r2SCANh predicts that GaHgO₂ (space group #12) has a theoretical electronic band gap of 0.18 eV. r2SCAN gives Tl₃VO₄ (thallium(I) orthovanadate) (space group #44) a ratio of bulk modulus to shear modulus of 2.44, a longitudinal sound velocity vL of 2.35 km s⁻¹, a transverse sound velocity of 1.21 km s⁻¹, a vm of 1.35 km s⁻¹, a Debye temperature TD of 149 K and a κph,min of 0.36 W m⁻¹ K⁻¹. PBEsol gives HgPbSnO₂Cl₂ (space group #8) a minimum optical phonon frequency ω_min at the Γ point (imaginary modes negative) of 48.99 cm-1, a relative permittivity εr (electronic contribution, averaged over directions) of 5.648 and a direction-averaged n(0) of 2.377. r2SCAN+rVV10 gives trigonal V₆C₅ (0001) deposited on fcc Ag (111) a work of separation (WoS) of 2.87 J m⁻², a shortest nearest-neighbour distance across the interface of 2.21 Å and a work function difference (film minus the substrate) of 1.01 eV. HSE06 predicts that IrF₄ (iridium tetrafluoride) (space group #43) has a theoretical electronic band gap of 1.81 eV. r2SCAN gives AuRbI₂Br (space group #12) an Eg (r2SCAN, no SOC) of 0.42 eV. r2SCAN+rVV10 with HSE06 band edges gives the trigonal SiO₂ (011̄1)/hexagonal CdSe (112̄0) interface a valence band step from the substrate to the film of -2.91 eV and a conduction band step from the substrate to the film of 3.50 eV. r2SCAN predicts that ScAl₃ (scandium trialuminide) (space group #166) (on the lattice of YAl3) has an e-ph resistivity at 300 K (I ∥ ab) of 29.54 μΩ-cm, a c-axis electron-phonon resistivity at 300 K of 25.02 μΩ-cm, an electron-phonon coupling parameter of 0.382 and a mean free path of electrons at 300 K of 7.286 nm. r2SCAN predicts that CrMo₇ (space group #166) has a mean atomic volume of 15.3 Å^3/atom. r2SCAN+rVV10 predicts that a two-dimensional crystal of V₂Sn₂PtSe₁₀ (space group #8) (2 layers) (remark: not the ground state) has a cleavage energy Ecl of 0.34 J m⁻². r2SCAN gives Zn substituting for Ni in Al₂NiW (space group #225) (1 in 8) a cell length a of 6.033 Å, a mean distance between the dopant and its 8 nearest neighbours of 2.697 Å and a relative change in volume per atom of 1.011 %. MEAM (force field) predicts that NiV₅ (space group #65) (at 4.5 GPa) has a minimum optical phonon frequency ω_min at the Γ point (imaginary modes negative) of 123.6 cm-1. r2SCAN gives Co₆Y₁₂Ca (space group #204) a B0 of 41 GPa. r2SCAN+rVV10 predicts that Al₂CS (space group #122) has an elastic shear modulus of 74 GPa and a Young's modulus of elasticity of 186 GPa. r2SCAN+U gives MnNiMg₃₀O₃₂ (space group #123) an absolute difference between majority- and minority-spin VBM energies of 1.45 eV and an energy separation between the spin-up and spin-down conduction band minima of 0.77 eV. SevenNet-0 (machine-learned potential) gives YLaK₂O₄ (space group #10) a minimum optical phonon frequency ω_min at the Γ point (imaginary modes negative) of 84.93 cm-1. r2SCAN+SOC gives conduction electrons in PrLi₃Sb₂ (space group #164) (remark: The undoped crystal's own electrons and holes change the coefficient by 10 μV/K or more up to 10²⁰ per cm³ at 300 K, up to 10²⁰ at 600 K and up to 10²⁰ at 900 K, and the second set's often at heavier doping and lower temperature too. Those values hang on the overlap, and on giving electrons and holes the same relaxation time. r2SCAN can close a real gap. In the DFT code and without spin-orbit coupling, HSE06 gives these bands a gap of 0.07 eV) a Seebeck coefficient α for a doping density of 1e+18/cm³ at 600 K of -37 uV/K, a Seebeck coefficient α for a doping density of 1e+19/cm³ at 600 K of -46 uV/K, a Seebeck coefficient α for a doping density of 1e+20/cm³ at 600 K of -95 uV/K and a Seebeck coefficient α for a doping density of 1e+21/cm³ at 600 K of -72 uV/K. r2SCAN+SOC gives holes in Y2VO4(AsO4) (space group I-4m2) a Seebeck coefficient α for a doping density of 1e+18/cm³ at 600 K of 826 uV/K, a Seebeck coefficient α for a doping density of 1e+19/cm³ at 600 K of 628 uV/K, a Seebeck coefficient α for a doping density of 1e+20/cm³ at 600 K of 430 uV/K and a Seebeck coefficient α for a doping density of 1e+21/cm³ at 600 K of 242 uV/K. r2SCAN predicts that B32 InNa has a lightness (L*) of 88, a CIE a* of -4, a colour coordinate b* of 3 and a chroma (C*ab) of 5. r2SCAN gives Pt₂Ni₆Cr (space group #12) a closest Ni–Ni contact distance of 2.45 Å, a nearest-neighbour bond length d(Ni–Pt) of 2.55 Å and a nearest-neighbour bond length d(Cr–Pt) of 2.56 Å. HSE06 predicts that TaLaN₂O (space group #69) (+1.5% uniaxial strain along [100]) has an electron effective mass m* of 0.36 m₀. PBE0 gives Mg on Zn's site next to N on O's site in wurtzite ZnO (space group P63mc) (remark: the host may rearrange around Mg_Zn–N_O(+3)) a transition level ε(+3/0) measured from the VBM of 0.85 eV. r2SCAN+rVV10 gives KAgYBr5 (space group C2/c) a mean energy of the filled bromine 4p states measured from the valence band edge of -1.94 eV. MACE-MPA-0 (machine-learned potential) predicts that W₂TaN₃ (space group #186) has a ΔHf of -0.37 eV per atom.